With r²SCAN, we obtain for Nb1 Pd2 Sc1 Sn2 [Pmn2<sub>1</sub>] (temp. 300 K) a lattice thermal conductivity along the a axis within a single 100 nm grain of 5.7 W m-1 K-1, a lattice thermal conductivity along the b axis within a single 100 nm grain of 4.6 W m-1 K-1 and a lattice thermal conductivity along the c axis within a single 100 nm grain of 5.6 W m-1 K-1.
With WC, we obtain for Sr3PbO4 [Amm2] a calculated band gap E<sub>g</sub> of 1.88 eV.
Calculations on Cd on Ag's site in Ag4CdSi2S7 [Cc] (site 4a at 0.07 0.29 0.36, in the growth that favours it most) with r²SCAN with HSE06 band edges yield a defect formation enthalpy with the Fermi energy at midgap of 0.58 eV.
With r²SCAN, we obtain for Al1 C1 N1 Si1 [P3m1] an in-plane (ab) electron effective mass of 0.47 m₀ and a c-axis electron effective mass of 0.46 m₀.
With r²SCAN, we obtain for Co1 Hf1 Ni4 [F-43m] an incompressibility of 202 GPa.
With r²SCAN, we obtain for Cs1 Nb2 Nd1 O7 [Pmc2<sub>1</sub>] an electron effective mass m<sub>n</sub>* (density of states) of 2.2 m₀, a N<sub>C</sub> (300 K) of 8.2e+19 per cm³, an energy of the next conduction band above the lowest one of 0.02 eV, a hole effective mass of 7.4 m₀, a valence-band density-of-states effective mass of 7.8 m₀ and a VB effective density of states at 300 K of 5.5e+20 per cm³.
With r²SCAN + spin-orbit coupling, we obtain for Mn1 O6 Pb2 W1 [Fm-3m] a μ<sub>orb</sub> of Mn (spins ∥ [1 1 −1]) of 0.016 Bohr magnetons and a μ<sub>orb</sub> of Mn (spins ∥ [1 −1 0]) of 0.016 Bohr magnetons.
With r²SCAN, we obtain for MnSbS2 [R-3m] a magnitude of the Mn spin magnetic moment with spin-orbit coupling of 3.77 Bohr magnetons and a total m<sub>s</sub> (with SOC) of 4.04 μB per formula unit.
With r²SCAN-L, we obtain for Co1 F2 [Pa-3] (up-up-down-down magnetic structure) a magnetic moment of 0.00 Bohr magnetons per atom.
With r²SCAN, we obtain for Ba2 F6 Hg1 [Immm] an effective mass of electrons of 0.84 m₀.
Calculations on Rb1 Te1 [Pbam] (under uniaxial strain of +1.6% in the [100] direction) with r²SCAN yield a hole effective mass (harmonic mean over directions) of 0.657 m₀, an E<sub>strain</sub> of 0.527 meV per atom and a tension-positive uniaxial stress of 0.260 GPa.
Calculations on B2 F8 Ge1 [C2] with HSE yield a calculated band gap E<sub>g</sub> of 7.29 eV.